Simulation summary

Q: What does r2SCAN+rVV10 give for triclinic C16H19NO3S (No. 1)?
A: The unit cell volume (Z = 2) is 720.8 Å³.

Task: estimate the PBEsol result for cubic RuPtAgTa (No. 216).
Answer: unit cell volume (Z = 4) 247.6 Å³

Task: estimate the r2SCAN result for Sr2PdP3 (P21/c).
Answer: volume of the conventional unit cell 541.4 Å³ and number of formula units Z 4

Task: estimate the LAK result for orthorhombic Hf2ZrTiO8 (No. 47).
Answer: unit-cell volume 147.4 Å³ and number of atoms in the cell 12

Q: What does PBE+D3(BJ) give for rhombohedral In2SbBi (No. 160)?
A: The unit cell volume (hexagonal axes) is 443.7 Å³ and the number of formula units Z is 3.

Task: estimate the r2SCAN result for tetragonal Y5Ni4AuSnSb4 (No. 82).
Answer: cell volume V 660.9 Å³ and number of formula units Z 2

Q: What does SevenNet-l3i5+D3(BJ) (machine-learned potential) give for tetragonal Pb2TiSnO6 (No. 123)?
A: The unit cell volume (Z = 1) is 130.4 Å³ and the volume per atom is 13.04 Å³.

Task: estimate the r2SCAN result for hexagonal La3BeAlS7 (No. 173).
Answer: volume of the conventional unit cell (24 atoms) 539.3 Å³

Task: estimate the r2SCAN+D3(BJ)-ATM result for Ta2SnO6 (C2/c).
Answer: unit-cell volume 463.4 Å³ and number of atoms in the cell 36

Task: estimate the r2SCAN+rVV10 result for tetragonal BaAlGeF (No. 129).
Answer: unit cell volume (Z = 2) 174.1 Å³

Task: estimate the r2SCAN result for tetragonal CoPt4Ni (No. 123).
Answer: cell volume (Z = 1) 83.60 Å³

Q: What does SevenNet-0 (machine-learned potential) give for ZrTi2MoZn2 (Cmmm)?
A: The unit cell volume is 200.9 Å³ and the number of atoms in the cell is 12.

Q: What does PBEsol give for In2NP (P4/mmm)?
A: The cell volume V (Z = 1) is 66.75 Å³.

Task: estimate the BLYP result for hcp nickel.
Answer: volume of the unit cell 22.99 Å³ and number of atoms in the cell 2

Task: estimate the r2SCAN+rVV10 result for Zn4InGaO7 (P63/mmc).
Answer: unit-cell volume (Z = 2) 303.2 Å³ and volume per atom 11.66 Å³

Q: What does r2SCAN+D3(BJ) give for rhombohedral SrCdAsI (No. 166)?
A: The unit-cell volume (hexagonal axes) is 774.2 Å³ and the number of atoms in the cell is 24.

Task: estimate the r2SCAN result for Cd4TeSe3 (P-43m).
Answer: cell volume V 243.4 Å³ and number of atoms in the cell 8

Q: What does PBEsol give for tetragonal Tl2Ag2SeS (No. 119)?
A: The unit cell volume (48 atoms) is 1126 Å³ and the volume per atom is 23.46 Å³.

Q: What does GFN1-xTB (tight binding) give for W2S3Se (P2/m) (remark: doubtful: it relaxed to a cell whose proportions differ from the given one's by over 8%)?
A: The unit cell volume is 209.6 Å³ and the number of formula units Z is 2.

Q: What does MACE-MPA-0 (machine-learned potential) give for monoclinic PtCu3 (No. 12)?
A: The volume of the conventional unit cell is 104.4 Å³, the number of formula units Z is 2 and the volume per atom is 13.06 Å³.

Task: estimate the r2SCAN result for Na4Br3F (Pm-3m).
Answer: volume of the unit cell 189.3 Å³, number of atoms in the cell 8 and volume per atom 23.67 Å³

Task: estimate the PET-OMat-S (machine-learned potential) result for tetragonal SnS3 (No. 123).
Answer: unit cell volume 83.65 Å³ and number of formula units Z 1

Q: What does PBE0 give for rhombohedral Sr4CaO5 (No. 166)?
A: The volume of the conventional unit cell (hexagonal axes) is 492.6 Å³ and the number of formula units Z is 3.

Q: What does r2SCAN give for Ga7AsSb6 (R3m)?
A: The cell volume (hexagonal axes, 42 atoms) is 1175 Å³.